Within r2SCAN meta-GGA, Ta2Mn3Fe (R-3m, no. 166) is found to have a principal component of the electric field gradient at the tantalum site of -3.85 ×10²¹ V/m², an EFG asymmetry (Ta) of 0.80, a size of the Ta NMR quadrupolar coupling CQ of 295 MHz, a highest-frequency Ta NQR line of 59.0 MHz, a principal component of the electric field gradient at the manganese site of -1.66 ×10²¹ V/m² and an EFG asymmetry (Mn) of 0.08.

Within r2SCAN meta-GGA, Au2GeTe (R-3m, no. 166) is found to have a ħω_p (intraband, unscreened) of 7.55 eV, a lowest unscreened intraband plasma energy over electric-field directions of 7.36 eV, a −Re(ε)/Im(ε) at a wavelength of 633 nm of 1.2, a solar absorptivity of the opaque material of 22 % and a visible transmittance T_vis at a film thickness of 10 nm of 20 %.

Within r2SCAN meta-GGA, MgIr2 (P63/mmc, no. 194) is found to have a maximum phonon energy of 34 meV.

Cs2LiEuBr6 (Fm-3m, no. 225) was studied in r²SCAN+rVV10 shifted to the HSE06 gap, where its long-wavelength index of refraction equals 1.96, its electronic part of the relative permittivity (εel) equals 3.84, its refractive index n (λ = 589 nm) equals 1.57, its lowest photon energy with direct absorption coefficient α_dir ≥ 1 μm⁻¹ equals 1.44 eV, its calculated optical absorption onset relative to Eg equals 0.04 eV and its lowest photon energy with direct absorption coefficient α_dir ≥ 10 μm⁻¹ equals 1.71 eV.

BaYSe2F (P4/mmm, no. 123) was studied in GGA-PBEsol, where its volume equals 26.4 A^3/atom.

Within r²SCAN+rVV10 with HSE06 band edges, S vacancy in Ba2HfSe2S2 (I4/mmm) (in the growth that favours it most) (remark: further charges may be stable) is found to have an energy of formation for net charge +2 with the electron chemical potential at the VBM of -1.64 eV, an energy of formation for net charge +1 with the electron chemical potential at the VBM of -0.26 eV and an energy of formation for net charge 0 with the electron chemical potential at the VBM of 1.14 eV.

TiV6W (Amm2, no. 38) was studied in r2SCAN meta-GGA, where its principal component of the electric field gradient at the titanium site equals -1.43 ×10²¹ V/m², its EFG asymmetry (Ti) equals 0.86, its size of the Ti NMR quadrupolar coupling CQ equals 8.55 MHz, its highest-frequency Ti NQR line equals 1.69 MHz, its principal component of the electric field gradient at the tungsten site equals 5.06 ×10²¹ V/m² and its EFG asymmetry (W) equals 0.43.

Within HSE06 hybrid DFT, Si2SO3 (C2, no. 5) is found to have a calculated band gap of 6.12 eV.

NaRuO3 (R-3, no. 148) was studied in r2SCAN meta-GGA, where its total magnetic moment per atom equals 0.00 μB per atom.

Within PET-MAD-S 1.6 (machine-learned potential), In2SnMoO8 (Cmmm, no. 65) is found to have a modulus of rigidity (Hill average) of 79.43 GPa, a VRH-averaged elastic modulus E of 208.1 GPa, a Poisson's ratio νH in the Hill approximation of 0.310, a longitudinal acoustic velocity (polycrystalline average) of 6.692 km/s, a vt (polycrystal) of 3.513 km/s and a Debye temperature from elastic wave velocities of 506.6 K.

Within HSE06 hybrid DFT, Hf2W2SSe7 (P3m1) is found to have a calculated band gap of 0.00 eV.

CaNiUS3 (Cmcm) was studied in r2SCAN meta-GGA, where its local magnetic moment on Ni equals -0.29 μ_B and its local magnetic moment on U equals 2.06 μ_B.